Computed values

NbVCrMn in F-43m; r²SCAN; L* (CIELAB colour): 80; CIELAB red-green coordinate a*: 0.00; yellowness (b*): 0.00; CIE 1976 a,b chroma: 1
HfZrSnC in P63mc; r²SCAN; L* (CIELAB colour): 75; CIELAB red-green coordinate a*: 0.00; yellowness (b*): -2; CIE 1976 a,b chroma: 2
Au4In3Ga4 in Immm; r²SCAN; L* (CIELAB colour): 91; CIELAB red-green coordinate a*: 0.00; yellowness (b*): 2; CIE 1976 a,b chroma: 2
RuRhPt2 in I-4m2; r²SCAN; L* (CIELAB colour): 91; CIELAB red-green coordinate a*: 0.00; yellowness (b*): 1; CIE 1976 a,b chroma: 1
ordered CaGa0.5Al0.5 in Cmcm; r²SCAN; L* (CIELAB colour): 80; CIELAB red-green coordinate a*: 0.00; yellowness (b*): 4; CIE 1976 a,b chroma: 4
FeCo3 in P4/mmm; r²SCAN; L* (CIELAB colour): 83; CIELAB red-green coordinate a*: 0.00; yellowness (b*): 4; CIE 1976 a,b chroma: 4
ScVFe in Imma; r²SCAN; L* (CIELAB colour): 80; CIELAB red-green coordinate a*: 0.00; yellowness (b*): 7; CIE 1976 a,b chroma: 7
Y2PdCu2 in C2/m; r²SCAN; L* (CIELAB colour): 78; CIELAB red-green coordinate a*: 4; yellowness (b*): 6; CIE 1976 a,b chroma: 7
La2PdPt4Ge3 in P-4m2; r²SCAN; L* (CIELAB colour): 75; CIELAB red-green coordinate a*: -1; yellowness (b*): 6; CIE 1976 a,b chroma: 6
Au2Zn2In in I4/mmm; r²SCAN; L* (CIELAB colour): 90; CIELAB red-green coordinate a*: -1; yellowness (b*): 1; CIE 1976 a,b chroma: 2
Zr2Ir3Al in P63/mmc; r²SCAN; L* (CIELAB colour): 79; CIELAB red-green coordinate a*: -1; yellowness (b*): 2; CIE 1976 a,b chroma: 2
ScNiRhZn in F-43m; r²SCAN; L* (CIELAB colour): 77; CIELAB red-green coordinate a*: 0.00; yellowness (b*): 9; CIE 1976 a,b chroma: 9
SrRhPdGa2 in P4/nmm; r²SCAN; L* (CIELAB colour): 81; CIELAB red-green coordinate a*: 3; yellowness (b*): 4; CIE 1976 a,b chroma: 5
NiAsO2 in R-3m; r²SCAN+U; L* (CIELAB colour): 75; CIELAB red-green coordinate a*: 0.00; yellowness (b*): 10; CIE 1976 a,b chroma: 10
LaNi2Si2N in I4/mmm; r²SCAN; L* (CIELAB colour): 64; CIELAB red-green coordinate a*: 1; yellowness (b*): -2; CIE 1976 a,b chroma: 2
Er3Rh3Ga8 in Immm; r²SCAN; L* (CIELAB colour): 77; CIELAB red-green coordinate a*: 2; yellowness (b*): 1; CIE 1976 a,b chroma: 2